Calculated properties

BeB2C2 (Pm) by r2SCANh -> net magnetic moment 0.00 μB/formula unit
LiYSb2 (P4/nmm) by r2SCAN -> net magnetic moment 0.00 μB/formula unit
iron(III) tantalate (P21/c) by PBEsol (remark: not the ground state) -> net magnetic moment 4.90 μB/formula unit
FeRh3 (P63/mmc) by PBEsol+SOC (remark: not the ground state) -> net magnetic moment 3.35 μB/formula unit
MnIrPt2 (P4/mmm) by HSE06 (remark: not the ground state) -> net magnetic moment 4.26 μB/formula unit
Cd6In5 (P4/mmm) by r2SCAN -> net magnetic moment 0.00 μB/formula unit
palladium diphosphide (C2/c) by r2SCAN -> net magnetic moment 0.00 μB/formula unit
RuAg3 (P-6m2) by r2SCAN (remark: doubtful; another spin order may be lower) -> net magnetic moment 1.51 μB/formula unit
CsBa2CoO4 (Cmcm) by r2SCAN+U -> net magnetic moment 0.00 μB/formula unit
RbV4O10 (P21/m) by r2SCAN (remark: the magnetic order is undecided) -> net magnetic moment 1.00 μB/formula unit
ThAl2 (P63/mmc) by r2SCAN -> net magnetic moment 0.00 μB/formula unit
Bi24OsAs7S48 (P1) by r2SCAN+rVV10 (remark: the magnetic order is undecided) -> net magnetic moment 1.00 μB/formula unit
sulvanite Cu3VS4 (P-43m) by r2SCANh -> net magnetic moment 0.00 μB/formula unit
B20 manganese monosilicide (P213) by LDA -> net magnetic moment 0.79 μB/formula unit
Cs2HfO3 (Cmcm) by HSE06 -> net magnetic moment 0.00 μB/formula unit
Ag4Mo2O9 (P-1) by r2SCAN -> net magnetic moment 0.3 μB/formula unit
ZnScInSe4 (R3m) by r2SCAN+rVV10 -> net magnetic moment 0.00 μB/formula unit
BaSn2Br6 (P-31m) by r2SCAN -> net magnetic moment 0.00 μB/formula unit
Y20InSi11 (Amm2) by r2SCAN -> net magnetic moment 0.00 μB/formula unit
CuHfF6 (R-3) by PBEsol+SOC (remark: another spin order may be lower) -> net magnetic moment 0.99 μB/formula unit
Cu9Al7Te16 (P-4) by r2SCAN -> net magnetic moment 0.00 μB/formula unit
Sc7Pt3 (P63mc) by r2SCAN -> net magnetic moment 2.86 μB/formula unit
Rh2CoCu2Al5 (Amm2) by HSE06 (remark: another spin order may be lower) -> net magnetic moment 1.24 μB/formula unit
Sr15In16SnO40 (P1) by r2SCANh -> net magnetic moment 0.00 μB/formula unit